DFT results

Calculations on monoclinic sodium indium tungstate [No. 13] with DFT (r2SCAN) yield a magnetic moment per atom of 0.00 μB/atom.
Calculations on cubic NaPb2IO6 [No. 225] with hybrid DFT (HSE06) yield a magnetic moment per atom of 0.00 μB/atom.
With DFT (r2SCAN), we obtain for Sm2O(O2)2 [P4/mbm] (remark: 4f moments left out) a magnetic moment per atom of 0.00 μB/atom.
With DFT (r2SCAN), we obtain for LiTi4Si4 [Immm] a magnetic moment per atom of 0.00 μB/atom.
Calculations on tetragonal calcium nitride [No. 139] with DFT (r2SCAN) yield a magnetic moment per atom of 0.10 μB/atom.
Calculations on tetragonal LiCu2TaTe4 [No. 121] with r2SCAN+rVV10 yield a magnetic moment per atom of 0.00 μB/atom.
With DFT (r2SCAN), we obtain for monoclinic Cu2Ni3O5 [No. 15] a magnetic moment per atom of 0.00 μB/atom.
With DFT (PBE), we obtain for orthorhombic Ti3Zn2B5 [No. 63] a magnetic moment per atom of 0.00 μB/atom.
Calculations on K3BP2 [P42/mnm] with DFT (r2SCAN) yield a magnetic moment per atom of 0.00 μB/atom.
Calculations on monoclinic RbBr2 [No. 12] with r2SCAN+rVV10 yield a magnetic moment per atom of 0.00 μB/atom.
Calculations on rhombohedral BaPb4Cl10 [No. 166] with r2SCAN+rVV10 yield a magnetic moment per atom of 0.00 μB/atom.
With r2SCAN+rVV10, we obtain for Tl2Cu2SiSe4 [Ibam] a magnetic moment per atom of 0.00 μB/atom.